According to HSE06 hybrid DFT, tetragonal vanadium(V) oxide (V2O5) (space group P4/n) has a calculated E_gap of 2.70 eV. As measured, V2O5 (Pmmn) has a band gap of 2.23 eV.
At the r2SCAN meta-GGA level, orthorhombic Ba2LaCu2AuO7 (space group Pmmm) shows a calculated E_gap of 0.00 eV.
According to HSE06 hybrid DFT, YBS3 (space group Pna21) has a calculated E_gap of 3.29 eV.
According to HSE06 hybrid DFT, Y4C2SeI2 (space group P-3m1) has a calculated E_gap of 0.74 eV.
According to DFT (PBE), orthorhombic BaGaSb (space group Cmcm) has a calculated E_gap of 0.00 eV.
At the r2SCAN meta-GGA level, cubic LuCu4Ga (space group F-43m) shows a calculated E_gap of 0.00 eV.
According to HSE06 hybrid DFT, monoclinic Li4ScTaN4 (space group P2/m) has a calculated E_gap of 2.13 eV.
At the HSE06 hybrid DFT level, tetragonal RaBa2TiS5 (space group I4/mcm) shows a calculated E_gap of 2.24 eV.
According to r2SCAN meta-GGA, monoclinic AlB2O4F (space group Cm) has a calculated E_gap of 5.68 eV.
At the MS2 level, rock salt potassium iodide (P = 3 GPa) shows a calculated E_gap of 5.09 eV. Experiment gives KI (rock salt, Fm-3m) at ambient pressure a band gap of 6.34 eV (mostly low-temperature values).
According to HSE06 hybrid DFT, hexagonal manganese selenide (MnSe) (space group P6_3/mmc) has a calculated E_gap of 2.13 eV. In the lab, MnSe (NaCl type, Fm-3m) shows a band gap of 2.5 eV.
According to PBE0@PBE, MgZnSe2 (space group R3m) has a calculated E_gap of 3.38 eV.
At the HSE06 hybrid DFT level, rhombohedral Pm2GeBr2 (space group R-3m) (remark: 4f levels left out) shows a calculated E_gap of 0.41 eV.
According to HSE06 hybrid DFT, Zn(BH4)2 (space group I4122) has a calculated E_gap of 6.23 eV.
According to GW (G₀W₀@PBE), CuAu-type In0.5Ga0.5P (+2% biaxial strain in (001), no Poisson relaxation) has a calculated E_gap of 1.35 eV. In experiments on In0.5Ga0.5P (phase not stated), the band gap is 1.83 eV (p-type layer in tandem cell).
According to PBE+D3(BJ), Rb2Mg2SbBi (space group P4mm) (+1% uniaxial strain along [001]) has a calculated E_gap of 0.63 eV.
According to HSE06 hybrid DFT, Ba2CaTi3O9 (space group Amm2) has a calculated E_gap of 3.68 eV.
At the HSE06 hybrid DFT level, švenekite (calcium dihydrogen arsenate) shows a calculated E_gap of 6.10 eV.
According to HSE06@PBE, NaCl-type cesium iodide has a calculated E_gap of 4.93 eV. In the lab, CsI (phase not stated) shows a band gap of 6.2 eV (Tl-activated, approximate).
At the GFN1-xTB (tight binding) level, gamma-CuBr (space group F-43m) (-0.8% uniaxial strain along [110]) shows a calculated E_gap of 2.18 eV. When unstrained CuBr (F-43m) is measured, the band gap is 3.08 eV (direct).
At the HSE06 hybrid DFT level, tetragonal indium(III) sulfide (In2S3) (space group I4_1md) shows a calculated E_gap of 2.88 eV. In experiments on In2S3 (I41/amd), the band gap is 1.96 eV.
According to an optimally tuned hybrid with spin-orbit coupling, chalcopyrite copper aluminum diselenide has a calculated E_gap of 2.56 eV. Experiment gives it a band gap of 2.7 eV.
According to DFT (PBE), monoclinic Li4CuAlS4 (space group P2_1) has a calculated E_gap of 2.71 eV.
According to r2SCAN meta-GGA, B3 zinc oxide (biaxial ε∥ = -1%, (001) plane) has a calculated E_gap of 1.10 eV. As measured, unstrained ZnO (zinc blende, F-43m) has a band gap of 3.27 eV.